DFT results

[MACE-MPA-0 (machine-learned potential)] CaZrC4 (P-1): cell volume (Z = 1) = 78.37 Å³
[PET-OMAD-S (machine-learned potential)] RbCdBiBr2Cl4 (C2, No. 5): cell volume = 617.9 Å³, number of formula units Z = 2
[r2SCAN+rVV10] BeGaAlTe4 (I-4): cell volume (Z = 2) = 399.3 Å³, volume per atom = 28.52 Å³
[r2SCAN+rVV10] V3O2Te4 (C2/m, No. 12): unit-cell volume = 425.7 Å³, number of formula units Z = 2
[TPSS] L12 Pd3Fe (Pm-3m): volume of the conventional unit cell = 57.30 Å³, number of formula units Z = 1
[r2SCAN] B2 TiCo (Pm-3m, No. 221): cell volume (2 atoms) = 26.68 Å³
[r2SCAN] GdPd2Cd (Fm-3m, No. 225): volume of the unit cell (16 atoms) = 310.9 Å³
[PET-MAD-S 1.6 (machine-learned potential)] PbSi5N8 (Pm, No. 6): volume of the unit cell (Z = 1) = 159.8 Å³
[r2SCAN] Be2Hg3Se2Te3 (R3m, No. 160): conventional cell volume (hexagonal axes, Z = 3) = 837.3 Å³
[PBE] BaMgTi2O6 (Pmm2): unit-cell volume = 142.5 Å³, number of formula units Z = 1
[r2SCAN+U] Zn3NiFe8O16 (C2, No. 5): conventional cell volume = 1206 Å³, number of atoms in the cell = 112
[r2SCAN] SrZrO3 (P4mm, No. 99): unit-cell volume (Z = 1) = 71.72 Å³